Simulation summary

r²SCAN+rVV10 gives InSc4SeS2 (space group P2/m, monoclinic) a volume of the unit cell (8 atoms) of 158.6 Å³.
r²SCAN+D3(BJ) predicts that Hf2ZrSe5S (space group Cm, monoclinic) has a cell volume V of 446.7 Å³ and a number of atoms in the cell of 18.
GFN1-xTB (tight binding) gives Al3Ga2InAs6 (space group Pmm2, orthorhombic) a volume of the conventional unit cell of 276.0 Å³ and a number of atoms in the cell of 12.
r2SCAN predicts that MnPd2Sn4 (space group R-3m) has a unit cell volume (hexagonal axes) of 454.0 Å³ and a number of atoms in the cell of 21.
MACE-MPA-0 (machine-learned potential) gives MoWN (space group Imma, orthorhombic) a unit cell volume (12 atoms) of 146.6 Å³.
PBE predicts that Al6P5N (space group P31m) has a volume of the conventional unit cell (12 atoms) of 227.0 Å³.
r2SCAN gives SnCu2Sc6 (space group Immm, orthorhombic) a unit cell volume of 765.0 Å³ and a number of formula units Z of 4.
LDA predicts that beta-Ga2Se3 (space group Cc, monoclinic) has a unit cell volume (20 atoms) of 472.1 Å³.
PET-MAD-S 1.6 (machine-learned potential) predicts that AlY2P3 (space group P-6m2, hexagonal) has a conventional cell volume (Z = 1) of 126.8 Å³.
r2SCAN gives SnK4O3 (space group Pbca, orthorhombic) a unit cell volume (Z = 8) of 1372 Å³ and a volume per atom of 21.43 Å³.
PET-OMat-S (machine-learned potential) predicts that TaW2 (space group I4/mmm) has a unit cell volume of 100.7 Å³ and a number of atoms in the cell of 6.
r2SCAN gives Sc7CoBr12 (space group R-3, rhombohedral) a cell volume V (hexagonal axes, 60 atoms) of 1621 Å³.
r2SCAN predicts that Co2Mn5N (space group Cmmm, orthorhombic) has a unit-cell volume (Z = 4) of 381.1 Å³ and a volume per atom of 11.91 Å³.
LDA gives SnPbSe2 (space group R-3m, rhombohedral) a unit cell volume (hexagonal axes) of 316.1 Å³ and a number of formula units Z of 3.
r2SCAN gives BaRh3As2 (space group C2/m) a unit cell volume of 477.6 Å³ and a number of formula units Z of 4.
r²SCAN+rVV10 predicts that LiAc3GeTe3 (space group I4132) has a cell volume (Z = 8) of 2261 Å³ and a volume per atom of 35.33 Å³.
CHGNet 0.3.0 (machine-learned potential) gives chalcopyrite ZnGeP2 (space group I-42d, tetragonal) a volume of the conventional unit cell of 328.3 Å³ and a number of atoms in the cell of 16.
r2SCAN gives GaLaTe2 (space group P2_1/m, monoclinic) a unit cell volume of 239.5 Å³, a number of formula units Z of 2 and a volume per atom of 29.94 Å³.
r2SCAN gives cubic AlLaO3 a unit cell volume (5 atoms) of 54.17 Å³ and a volume per atom of 10.83 Å³.
LDA predicts that GaSb has a unit cell volume of 221.1 Å³ and a number of atoms in the cell of 8.
PBE gives ordered ZnSe0.5Te0.5 (space group P-4m2, tetragonal) a unit-cell volume (4 atoms) of 106.0 Å³.
PET-OMat-S (machine-learned potential) gives Fe2NiC (space group Cc) a volume of the unit cell (16 atoms) of 158.3 Å³ and a volume per atom of 9.894 Å³.
r2SCAN gives Al2RhPt (space group I4/mmm, tetragonal) a unit cell volume (8 atoms) of 110.3 Å³.
EAM (force field) gives AlCuMg2 (space group P6_3/mmc, hexagonal) a unit-cell volume of 153.9 Å³, a number of atoms in the cell of 8 and a volume per atom of 19.24 Å³.
PBEsol predicts that Mg3Sn3Se4Te2 (space group C2/m) has a unit-cell volume of 611.3 Å³, a number of atoms in the cell of 24 and a volume per atom of 25.47 Å³.
r2SCAN predicts that ordered AlTa0.25Nb0.75O4 (space group P2, monoclinic) has a conventional cell volume of 241.0 Å³ and a number of atoms in the cell of 24.
r2SCAN gives Zn3Be2SSe4 (space group R3m, rhombohedral) a volume of the conventional unit cell (hexagonal axes) of 596.6 Å³ and a number of formula units Z of 3.
SevenNet-l3i5 (machine-learned potential) gives Ti2EuSrO6 (space group Fm-3m, cubic) a volume of the unit cell (Z = 4) of 489.2 Å³ and a volume per atom of 12.23 Å³.
r2SCAN predicts that Hg4CdSeTe4 (space group Imm2, orthorhombic) has a volume of the unit cell of 686.3 Å³, a number of formula units Z of 2 and a volume per atom of 34.31 Å³.
rev-vdW-DF2 gives Hg2SrSi2 (space group I4/mmm, tetragonal) a conventional cell volume (Z = 2) of 239.6 Å³.
CHGNet 0.3.0 (machine-learned potential) gives Ni4B3 (space group C2/c, monoclinic) a unit cell volume (Z = 4) of 238.7 Å³.
r2SCAN predicts that MgNbTi2 (space group P4/mmm, tetragonal) has a unit cell volume of 74.49 Å³ and a number of atoms in the cell of 4.